First-principles data

Calculations on orthorhombic Ac1 Li1 N3 V1 in Cmcm, orthorhombic with r2SCAN meta-GGA yield a mean net atomic charge of Li from Bader analysis of 0.87 e, a mean net atomic charge of Ac from Bader analysis of 2.05 e, a mean net atomic charge of V from Bader analysis of 1.93 e and a mean net atomic charge of N from Bader analysis of -1.61 e.
Calculations on monoclinic Ag5 F8 in C2/m, monoclinic with r2SCAN meta-GGA (remark: has imaginary modes) yield a most negative phonon frequency of -144 cm^-1.